First-principles data

HfZr3Co4Fe4In4 (P-43m, no. 215); MACE-MPA-0 (machine-learned potential); conventional cell volume: 252.8 Å³; number of formula units Z: 1
TaIrNi (Imm2); DFT (r2SCAN); conventional cell volume: 85.41 Å³; number of atoms in the cell: 6
InAl2AsBi2 (Cm); DFT (r2SCAN); conventional cell volume (12 atoms): 366.7 Å³
Sn5Si2C (P3m1, no. 156); GFN1-xTB (tight binding); conventional cell volume: 202.8 Å³; number of atoms in the cell: 8
GeWO5 (P-1, no. 2); r2SCAN+rVV10; conventional cell volume: 744.1 Å³; number of atoms in the cell: 70
HfZr2Co3Zn3In3 (Imm2); DFT-PBEsol; conventional cell volume: 378.2 Å³; number of formula units Z: 2; volume per atom: 15.76 Å³
Pt7Ni (Fm-3m, no. 225); hybrid DFT (HSE06); conventional cell volume: 473.6 Å³; number of atoms in the cell: 32; volume per atom: 14.80 Å³
C10H10N6O (C2/c); r2SCAN+rVV10; conventional cell volume: 990.4 Å³; number of atoms in the cell: 108
Ti2Ni2Ga (Cmmm, no. 65); SevenNet-l3i5 (machine-learned potential) (remark: doubtful: it relaxed to a cell whose proportions differ from the given one's by over 8%); conventional cell volume (Z = 2): 135.1 Å³
La14Ru3Pt6 (P3m1, no. 156); DFT (r2SCAN); conventional cell volume (23 atoms): 659.2 Å³
Ca4BiTe2Br (I4/mmm, no. 139); DFT-PBEsol; conventional cell volume (16 atoms): 496.0 Å³
half-Heusler ScPdSb (F-43m, no. 216); DFT (LDA); conventional cell volume (Z = 4): 241.7 Å³; volume per atom: 20.14 Å³
V2RuPt (Cmmm, no. 65); DFT-PBEsol; conventional cell volume: 216.0 Å³; number of atoms in the cell: 16; volume per atom: 13.50 Å³
Ti5C3O2 (C2/m); DFT (r2SCAN); conventional cell volume (40 atoms): 398.0 Å³
GaSb; AFQMC; conventional cell volume (8 atoms): 224.9 Å³; volume per atom: 28.12 Å³
NaTl2RhCl6 (Fm-3m); r2SCAN+rVV10; conventional cell volume (40 atoms): 985.2 Å³
MgVAsO6 (Cm); DFT-PBEsol; conventional cell volume (18 atoms): 225.7 Å³; volume per atom: 12.54 Å³
hexagonal Li3Sb; DFT-PBEsol; conventional cell volume: 154.1 Å³; number of formula units Z: 2; volume per atom: 19.27 Å³
SrPtSn3 (Fmm2); PET-MAD-S 1.6 (machine-learned potential); conventional cell volume (Z = 4): 526.4 Å³; volume per atom: 26.32 Å³
NbP (R3m, no. 160); r2SCAN-L; conventional cell volume (hexagonal axes): 195.0 Å³; number of formula units Z: 6
La2PdGa12 (P4/nbm, no. 125); DFT (r2SCAN); conventional cell volume (Z = 2): 587.1 Å³
CuGa2AsS2 (I-4m2, no. 119); DFT-PBEsol; conventional cell volume (Z = 2): 236.6 Å³; volume per atom: 19.71 Å³
InGaPAs (P3m1, no. 156); PW91; conventional cell volume: 100.4 Å³; number of atoms in the cell: 4; volume per atom: 25.11 Å³
RbYbI3 (Pnma); DFT (r2SCAN); conventional cell volume (20 atoms): 843.4 Å³; volume per atom: 42.17 Å³
ZrVSn (P4/nmm, no. 129); PET-MAD-S 1.6 (machine-learned potential); conventional cell volume: 118.6 Å³; number of atoms in the cell: 6
FeIr8 (I4/mmm, no. 139); DFT (r2SCAN); conventional cell volume (Z = 2): 252.2 Å³
La4N2Se3 (C2/c, no. 15); DFT (r2SCAN); conventional cell volume: 920.6 Å³; number of atoms in the cell: 36
CaLa2ZrO6 (R3, no. 146); GAM; conventional cell volume (hexagonal axes, 30 atoms): 469.0 Å³; volume per atom: 15.63 Å³
Hg2SeTe (P3m1, no. 156); PET-OMAD-S (machine-learned potential); conventional cell volume: 126.8 Å³; number of formula units Z: 1
CuAu-type NiPt; mBEEF; conventional cell volume (2 atoms): 25.52 Å³
TiSn2S4Se2 (P3m1, no. 156); PBE+D3(BJ); conventional cell volume: 199.5 Å³; number of atoms in the cell: 9
Rb5Au2Te (I4/mcm, no. 140); DFT (r2SCAN); conventional cell volume (Z = 4): 1364 Å³; volume per atom: 42.64 Å³